Computed values

We ran DFT-r2SCAN on Pt₆B (C2/c, monoclinic) and found that its real permittivity ε′ at 633 nm is -15 and its imaginary part of the dielectric constant at a wavelength of 633 nm is 18.
When monolayer ZrS3 on Pt(100) is calculated with r2SCAN+rVV10 (remark: the sheet didn't stay whole), the rigid work of separation is 2.49 J m⁻², the interface distance d is 2.07 Å, the WF of the contact is 5.79 eV and the vacuum level shift on adding the 2D layer is -0.790 eV.
We ran DFT-r2SCAN on Ba₂Ni₄CuSi₄ (C2/m, monoclinic) and found that its density of states at the Fermi energy is 0.60 per eV per atom.
When GeO2 (phase not stated) is measured, the cohesive energy is 340.9 kcal/mol, or 4.928 eV per atom and the formation enthalpy is -538 kJ/mol (298 K). We ran the RPA on formation and cohesion (on r2SCAN's orbitals) on alpha-cristobalite GeO₂ (P4₁2₁2, tetragonal) and found that its RPA cohesive energy is 4.74 eV atom⁻¹ and its RPA formation energy is -1.81 eV atom⁻¹.
We ran r2SCAN and r2SCAN+rVV10 on TiOF₂ (C222₁, orthorhombic) and found that its maximum polar-mode LO frequency ω_LO is 1032 cm-1.
We ran r2SCAN+rVV10 on P63mc GaN(10-10) on P42/mnm SnO2(110) and found that its work of separation per unit area is 1.46 J m⁻², its minimum interfacial distance is 1.84 Å and its interface dipole is -0.987 eV.
We ran DFT-r2SCAN on K₂CN₄O₅ (P2₁/c, monoclinic) and found that its average Bader volume per K atom is 19.7 Å³, its average Bader volume per C atom is 4.5 Å³, its average Bader volume per N atom is 10.3 Å³ and its average Bader volume per O atom is 15.9 Å³.
When hexagonal Fe₃Sn is calculated with DFT-r2SCAN, the d ln μ/d ln V of the magnetic moment μ is 0.55 and the bulk modulus −V(∂P/∂V) is 118 GPa.
When RbCuZnSe2 (Cmme) is calculated with r2SCAN+rVV10, the first-neighbor distance r(Cu–Se) is 2.26 Å, the first-neighbor distance r(Zn–Se) is 2.49 Å and the first-neighbor distance r(Rb–Se) is 3.52 Å.
When a neutral missing Al atom in cubic Laves phase YbAl₂ (supercell size: 24 atoms) is calculated with DFT-r2SCAN (remark: doubtful), the average nearest-neighbor outward relaxation at the defect site is -0.006 Å.
We ran DFT-HSE06 on Ag₅ScF₈ (I4̄, tetragonal) and found that its calculated band gap is 2.5 eV.
When VFePt3 (C2/c) is calculated with DFT-r2SCAN, the magnetization M is 0.5 μB/atom.
When Pt₂Sc₂O₇ (Fd3̄m, cubic) (for T = 600 K) is calculated with DFT-r2SCAN, the cubic anharmonic force as a percentage of the harmonic force at classical thermal displacements is 17, the four-phonon scattering as a percentage of all scattering of heat-carrying phonons is 9 and the percent of lattice heat conduction due to interband phonon tunneling is 9.
We ran PET-OMat-S+D3(BJ) (machine-learned potential) on Cs₅AgAs₂ (R3̄m, rhombohedral) and found that its V/N is 40 A^3/atom.
We ran DFT-r2SCAN on Ti₄Pd₅Zn (P4/mmm, tetragonal) and found that its spectral extent of optical hyperbolicity is 0.00 eV and its average interband ε₂ between 800 and 2500 nm is 39.
When an Ag dopant on a Ti site in L12 TiIr₃ (Pm3̄m, cubic) (1 of 8 replaced) is calculated with PBEsol+DMFT, the largest long-lived d-shell local moment in the paramagnetic state is 0.079 μB and the maximum equal-time d-shell moment is 1.567 μB.